When cubic La2MgSn (space group Fm-3m) is calculated with r²SCAN, the unscreened Drude plasma frequency ħω_p is 3.32 eV, the lowest plasmon frequency is 11.36 eV, the solar absorptance of an opaque sample is 44 %, the luminous transmittance T_lum for a 10 nm thin film is 23 % and the average imaginary part of the interband relative permittivity (800–2500 nm) is 32.
When MnFe2Si (space group Fm-3m) is calculated with LDA+SOC, the theoretical band-gap energy is 0.0 eV.
We ran r2SCAN+rVV10 on a-Se50Ge34Te16 (remark: a learned potential made the glass; this method failed its lab check; its conductivities tend to be low) and found that its thermal conductivity (Allen-Feldman, 300 K) is 0.147 W/mK and its thermal diffusivity at 300 K is 0.116 mm²/s.
When tetragonal Sr2Pd3PtGa4 (space group P-4m2) is calculated with r²SCAN (remark: metallic, and in good metals electrons carry most of the heat), the K/μ is 5.39, the longitudinal sound velocity is 3.73 km s⁻¹, the speed of sound (transverse waves) is 1.44 km s⁻¹, the average sound speed v_avg is 1.63 km s⁻¹, the θ_D is 179 K and the minimal lattice thermal conductivity (k_min) is 0.50 W/mK.
When Fd-3m Si (110) with a R-3m RbNdO2 (10-14) overlayer is calculated with r2SCAN+rVV10 with HSE06 band edges (remark: 4f levels left out), the band offset VBM(film) − VBM(substrate) is -1.66 eV and the band offset CBM(film) − CBM(substrate) is 2.01 eV.
We ran r²SCAN on trigonal InGeTaO6 (space group P-31c) and found that its VB1–VB2 splitting is 0.00 eV.
We ran PET-OMat-S (machine-learned potential) on a neutral Zr-on-Hf antisite (Zr_Hf) in trigonal Hf3Zr3IrSb2 (space group P31m) (27-atom cell, from the pure elements) and found that its formation energy is 0.0 eV.
When the monoclinic CrFe2As6(013) surface (space group P2/m) is calculated with r²SCAN, the E_surf is 1.4 J m⁻².
We ran r2SCAN+rVV10 on monoclinic B2S2O9 (space group C2) (at 300 K) and found that its frequency below which phonons contribute 50% of κ_L in 100 nm grains is 136 cm^-1 and its frequency below which phonons contribute 90% of κ_L in 100 nm grains is 407 cm^-1.
When Fe3Ir (space group P4/mmm) is calculated with r²SCAN, the 3d orbital population per Fe atom (occupied states) is 6.6, the occupied Fe 3d band centre relative to E_F is -2.87 eV, the 5d orbital population per Ir atom (occupied states) is 8.1 and the occupied Ir 5d band centre relative to E_F is -3.49 eV.
We ran r2SCAN+rVV10 on monoclinic GdBiBr6 (space group C2) and found that its average net Bader charge per Gd atom is 2.00 e, its average net Bader charge per Bi atom is 1.52 e and its average net Bader charge per Br atom is -0.59 e.
When Cu2FeI4 (space group I-42m) (temperature: 300) is calculated with HSE06 (remark: without scattering by spins), the maximum directional lattice thermal conductivity κ_lat at T = 300 K (BTE with HSE06 force constants) is 1.80 W/mK, the average lattice thermal conductivity without isotope scattering at 300 K from the Boltzmann transport equation using HSE06 is 1.66 W/mK, the BTE-calculated a-axis lattice thermal conductivity κ_L at T = 300 K at the HSE06 level is 1.59 W/mK, the lattice thermal conductivity κ_b at 300 K from HSE06 BTE calculations is 1.59 W/mK and the HSE06 lattice thermal conductivity κ_lat in the c direction at 300 K from the phonon Boltzmann equation is 1.80 W/mK.
We ran r2SCAN+rVV10 on trigonal ordered Mg0.5Zn0.5Se (space group P3m1) and found that its C11 is 87.7 GPa, its C12 is 45.6 GPa, its C13 is 37.7 GPa, its C33 is 103 GPa, its C44 is 17.0 GPa and its C14 is -0.6 GPa.
When electrons in the conduction band of triclinic C4H7N8NaO3 (space group P-1) is calculated with r2SCAN + spin-orbit coupling, the max. power factor/τ (T = 300 K) is 7.2 ×10¹⁰ W/(m K² s), the max. power factor/τ (T = 600 K) is 9.7 ×10¹⁰ W/(m K² s) and the max. power factor/τ (T = 900 K) is 11 ×10¹⁰ W/(m K² s).
When monoclinic AuZnI3 (space group C2/m) is calculated with rev-vdW-DF2 (remark: doubtful: the cell's symmetry or starting geometry may have kept it from a lower structure), the average volume per atom is 35 Å^3/atom.
We ran r²SCAN on monoclinic La2Fe2Sn2C (space group C2/m) and found that its enthalpy of formation is -0.4 eV/atom.
When orthorhombic CaZnSi2 (space group Cmcm) is calculated with r²SCAN, the mean atoms-in-molecules (AIM) basin volume for Ca is 14.0 Å^3, the mean atoms-in-molecules (AIM) basin volume for Zn is 16.2 Å^3 and the mean atoms-in-molecules (AIM) basin volume for Si is 22.9 Å^3.
When cubic Y6Al2O (space group Fm-3m) is calculated with LDA, the DOS near E_F (about ±0.4 eV) is 0.877 states/eV per atom.
When the (10-13) surface of MnFe6 (space group P-6m2) is calculated with r²SCAN, the E_surf is 2.1 J m⁻².
When BaBiBO4 (space group C2/m) is calculated with r2SCAN+D3(BJ)-ATM, the lowest Γ-point phonon frequency excluding acoustic modes (imaginary reported as negative) is 49.01 cm^-1, the mean electronic dielectric constant ε_∞ is 3.857 and the static refractive index n(0) averaged over directions is 1.964.
When InAtBr (space group Cm) is calculated with r2SCAN+rVV10, the electron effective mass along b is 0.66 m_0, the electron effective mass at 2° from the a axis is 1.1 m_0 and the m_e* (2° from c*) is 1.5 m_0.
We ran r2SCAN+rVV10 on triclinic RbAcSn2Cl8 (space group P-1) and found that its enthalpy of formation is -1.9 eV/atom.
We ran WC on monoclinic BaSrPtI (space group P21/m) and found that its theoretical band-gap energy is 0.0 eV.
We ran r²SCAN on Sc5MgZn6 (space group Immm) and found that its T_c (μ* = 0.10) is 0.16 K and its T_c (μ* = 0.16) is 0.00 K.
We ran HSE06 on Cd migration by the vacancy mechanism in ZnTe (zinc-blende, on Zn's site, paired with a vacancy of Zn, charge -2) (remark: this method missed its lab check) and found that its ΔE_m for three-dimensional migration is 1.39 eV.
We ran r²SCAN on La3Ni2P2N3 (space group I4/mmm) and found that its theoretical band-gap energy is 0.0 eV.
We ran r2SCAN+U on monoclinic Na4FeSbO6 (space group C2) and found that its magnitude of the Fe spin magnetic moment with spin-orbit coupling is 4.02 μ_B.
We ran r²SCAN on monoclinic ordered ScPdGa1.5Al0.5 (space group Cm) and found that its enthalpy of formation is -0.8 eV/atom.
We ran r2SCAN+rVV10 with HSE06 band edges on O on Br's site in RbAuBr4 (space group P21/c) (site 4e at 0.46 0.7 0.33, in equilibrium with the phases into which the crystal would decompose) and found that its defect formation enthalpy with the Fermi energy at midgap is 2.49 eV.
We ran HSE06 with spin-orbit coupling where it matters, at 300 K on GeAs2S6 (space group R3) and found that its hole density-of-states effective mass (HSE06) is 5.39 m_0.
When hexagonal ZrO is calculated with a learned potential, on slabs that it relaxed and DFT didn't, the ⟨γ⟩_Wulff (MLIP-relaxed slabs, not DFT-relaxed) is 1.92 J m⁻², the percentage area of the dominant form in the equilibrium habit, from slabs optimised with a machine-learned interatomic potential and not DFT is 56 %, the Wulff shape flatness (MLIP-relaxed slabs, no DFT relaxation) is 1.1, the Wulff shape elongation (MLIP-relaxed slabs, no DFT relaxation) is 1 and the equilibrium morphology sphericity (slabs optimised by ML potential, not by DFT) is 0.93.
When C7H7ClO4 (space group P-1) is calculated with r2SCAN+rVV10, the 3p orbital population per Cl atom (occupied states) is 5.1 and the DOS-weighted average of E − E_VBM over occupied Cl 3p states is -3.26 eV.